Compound & Symmetry & Case & Functional & Result & lab value \\
\hline
Al(SCN)S & P$\bar{1}$ & - & r2SCAN+rVV10 & theoretical density 2.22 g/cc; cohesive energy 4.97 eV per atom & - \\
InGaN2 & P-4m2 & - & revPBE & lowest zone-center optical phonon frequency (negative if imaginary) 133.2 1/cm & - \\
copper monotelluride (CuTe) & Fm$\bar{3}$m & (110) face, 7.6 Å film & DFT (LDA) & computed bandgap 0.00 eV & - \\
Mn$_{6}$Fe$_{3}$Sb$_{8}$ & C2 & - & DFT-r2SCAN & formation energy per atom -0.08 eV per atom & - \\
ZnSe8 & C2 & - & r2SCAN+rVV10 & total magnetic moment per atom 0.00 μB/atom & - \\
V3NbN4 & P4/mmm & - & DFT-PBE & density of states N(E) averaged over approximately E$_{F}$ ± 0.2 eV 0.793 states/eV per atom & - \\
GdSiTe$_{3}$ & C2/m & - & r2SCAN+rVV10 & average volume per atom 34.2 Å³ per atom & - \\
ordered Sc$_{0.5}$In$_{0.5}$N & R$\bar{3}$m & - & DFT-PBEsol & Debye characteristic temperature from elastic data 594.5 K & - \\
HgTaS$_{2}$ & Pbcm & - & r2SCAN+rVV10 & intermediate-to-maximum principal plasma frequency ratio 0.59 & - \\
magnesium hexafluorostannate (MgSnF$_{6}$) & R$\bar{3}$ & - & a learned potential, at 300 K with vibrations, on a structure that the potential relaxed and DFT didn't & V(300 K) from an ML potential including phonons 13.75 Å³ per atom & - \\
LiCuSb$_{2}$S$_{4}$ & P2$_{1}$/m & - & DD-r2SCANH with spin-orbit coupling & computed bandgap 1.74 eV & - \\
As-doped Al$_{8}$Ga$_{28}$N$_{36}$ & - & - & VASP (PBE+U) & defect level (VBM = 0) 0.3470 eV; capture barrier for holes 0.00741 eV; log10 hole capture coefficient -6.44 cm³/s & - \\
C$_{3}$S$_{2}$BrCl$_{3}$ & P2$_{1}$/m & - & r2SCAN+D4 & theoretical density 2.16 g/cc & - \\
KNa$_{2}$P & Fm$\bar{3}$m & - & DD-RSH-CAM & computed bandgap 2.12 eV & - \\
BN & Fmm2 & - & DFT-r2SCAN & theoretical density 2.19 g/cc; energy relative to competing phases -1239 meV per atom; cohesive energy 6.87 eV per atom & BN (cubic, F-43m): density 3.48 g/cm³ (theoretical full density); BN (phase not stated): cohesive energy 314.6 kcal/mol \\
SrHgTl2 & P4/mmm & - & DFT-r2SCAN & theoretical density 9.85 g/cc; energy relative to competing phases 50 meV per atom; cohesive energy 1.94 eV per atom; density of states at the Fermi level 0.56 per eV per atom & - \\